First-principles data

1. Cu2ZnGeS2Se2 (I-42m, tetragonal), chemically disordered alloy: r²SCAN average Cu–S bond length 2.28 angstrom, average Cu–Se bond length 2.40 angstrom, average Zn–S bond length 2.37 angstrom, average Zn–Se bond length 2.46 angstrom, average Ge–S bond length 2.28 angstrom, average Ge–Se bond length 2.39 angstrom
2. Cu2Cd0.75Mn0.25SnS4 (I-42m, tetragonal), chemically disordered alloy: r²SCAN average Cd–S bond length 2.54 angstrom, average Mn–S bond length 2.43 angstrom
3. AgCuZnSiS4 (Pc, monoclinic), chemically disordered alloy: r²SCAN average Ag–S bond length 2.53 angstrom, average Cu–S bond length 2.33 angstrom
4. LaGdO3 (Ia-3, cubic), chemically disordered alloy: r²SCAN average La–O bond length 2.43 angstrom, average Gd–O bond length 2.34 angstrom